Calculated properties

cubic antiperovskite Na₃OCl
functional: r2SCAN
Froehlich coupling parameter of the electron polaron: 4.19
polaron binding energy for electrons: 133 meV
polaron-renormalized electron effective mass: 1.0 m_0
hole Fröhlich coupling constant: 13.0
mean polar LO phonon energy: 30 meV

Sr₂TiPbO₆ (P2₁/c), neutral vacant Pb site (Va_Pb), 40-atom cell
functional: DD-RSH-CAM
theoretical max. energy gap near E_F: 3.565 eV
theoretical HOMO-LUMO energy gap ΔE_HL: 3.565 eV
total magnetization of the cell: 4 Bohr magnetons
maximum atom-resolved spin moment: 0.859 Bohr magnetons

Sc₃CSb (Cmmm)
functional: r2SCAN
density of electronic states at ε_F: 0.50 per eV per atom

YWO4 (Cmmm)
functional: r²SCAN+U
mean local plus induced spin moment per W atom: 1 Bohr magnetons

AuCu₄Sb (F4̄3m)
functional: r²SCAN+SOC
formation enthalpy: 0.1 eV atom⁻¹

GeSi₃O₈ (Cmmm), on the lattice of SnSi3O8
functional: PBEsol
lowest zone-center optical phonon frequency (negative if imaginary): 200.6 cm^-1
mean clamped-ion dielectric constant: 3.909
polarization-averaged long-wavelength refractive index: 1.977

SrMn2As2 (P-3m1)
functional: PBEsol+SOC
remark: not the ground state
total magnetic moment per atom: 0.9 μB per atom

TiW₄ (I4/mmm)
functional: r2SCAN
D_calc: 16.40 g cm⁻³
decomposition energy (negative if stable): 44 meV per atom
atomisation energy per atom: 7.35 eV atom⁻¹
density of states at the Fermi energy: 0.48 per eV per atom